compound, symmetry, functional, result
VO₂, No. 129, r²SCAN+D4, cell volume 61.14 Å³; number of atoms in the cell 6
Ta₃Hf₄VSi₈, No. 25, PET-OMat-S (machine-learned potential), cell volume (Z = 1) 266.8 Å³; volume per atom 16.67 Å³
tongbaite (Cr₃C₂), -, PBE, cell volume 175.0 Å³; number of formula units Z 4
C₅H₂N₃Cl, No. 25, r²SCAN+D4, cell volume (11 atoms) 291.6 Å³
VMn2CoIr2Ga2, P-4m2, r2SCAN, cell volume (8 atoms) 107.0 Å³
Ti₃Sn, No. 221, r2SCAN, cell volume (Z = 1) 71.65 Å³
Ag₂PbSnO₄, No. 187, PET-OMAD-S (machine-learned potential), cell volume 131.7 Å³; number of atoms in the cell 8
Cu3AgBr4, P-43m, PET-MAD-S 1.6 (machine-learned potential), cell volume 194.2 Å³; number of formula units Z 1
Pb3ZrTi2O9, P4mm, PBEsol, cell volume 196.6 Å³; number of atoms in the cell 15
Hf₂PtS₆, No. 164, HSE06+D3, cell volume 192.1 Å³; number of formula units Z 1
LiNbSe₃, No. 12, PET-MAD-S 1.6 (machine-learned potential), cell volume (20 atoms) 454.0 Å³
HfAuZn, P63/mmc, r2SCAN, cell volume 107.3 Å³; number of formula units Z 2